[HSE06] AlAs4GaIn4P2 (space group Cm): unit cell volume = 616.0 Å³, number of formula units Z = 2, volume per atom = 25.66 Å³
[PET-OMat-S (machine-learned potential)] YScFe2CGe2 (space group Cm): unit cell volume = 215.1 Å³, number of atoms in the cell = 14
[r²SCAN] Ru3Sb (space group Pm-3m): unit cell volume (Z = 1) = 60.38 Å³
[r²SCAN] C3O8Si (space group C2): unit cell volume = 239.8 Å³, number of formula units Z = 2, volume per atom = 9.992 Å³
[PBE] KO3PdPr (space group C2/m): unit cell volume (24 atoms) = 393.1 Å³
[r²SCAN] Ca3Ni2Sn7 (space group Cmmm): unit cell volume = 579.1 Å³, number of formula units Z = 2
[r²SCAN+SOC] AlGaLa6Zn4 (space group I4/mmm): unit cell volume (24 atoms) = 641.7 Å³, volume per atom = 26.74 Å³
[r²SCAN0] rock-salt BrRb (space group Fm-3m): unit cell volume = 329.9 Å³, number of formula units Z = 4
[PBEsol] Na4PdPtSe4 (space group Cm): unit cell volume (20 atoms) = 444.8 Å³
[r²SCAN] La4O19Pt6 (space group I23): unit cell volume (58 atoms) = 744.7 Å³
[HSE06] ScTa3Zr2 (space group P-62m): unit cell volume = 123.5 Å³, number of atoms in the cell = 6
[r²SCAN] In4NSb3 (space group P-43m): unit cell volume (Z = 1) = 233.9 Å³, volume per atom = 29.24 Å³